With DFT (PBEsol), we obtain for Cd5Hg2S7 in No. 160 a unit-cell volume (hexagonal axes) of 1051 Å³ and a number of atoms in the cell of 42.
Calculations on Br5Cs2Ga in No. 107 with r2SCAN+rVV10 yield a unit-cell volume (Z = 2) of 607.2 Å³.
With DFT (r2SCAN), we obtain for lizardite-1T (H4Mg3O9Si2) a unit-cell volume (Z = 1) of 178.4 Å³.
Calculations on Ge2Sb2Se5 in No. 164 with DFT (LDA) yield a unit-cell volume (Z = 1) of 212.3 Å³.
With DFT (r2SCAN), we obtain for Al3AuBa in No. 63 a unit-cell volume (Z = 4) of 457.0 Å³.
Calculations on Ga3O14Si2TaZn3 in No. 150 with SevenNet-0 (machine-learned potential) yield a unit-cell volume of 265.7 Å³, a number of formula units Z of 1 and a volume per atom of 11.55 Å³.
With DFT (PBEsol), we obtain for Cs3Au3P2 in R-3m a unit-cell volume (hexagonal axes) of 740.9 Å³, a number of formula units Z of 3 and a volume per atom of 30.87 Å³.
Calculations on AlMgPt2 in No. 139 with DFT (r2SCAN) yield a unit-cell volume of 118.1 Å³, a number of atoms in the cell of 8 and a volume per atom of 14.76 Å³.